First-principles data

DFT (PBEsol) predicts that NbTaCN in R3m has a unit cell volume (hexagonal axes, Z = 3) of 130.1 Å³ and a volume per atom of 10.84 Å³.

HSE06+D3 predicts that C11H12FIN4O3 in P1 has a unit cell volume of 324.1 Å³ and a number of formula units Z of 1.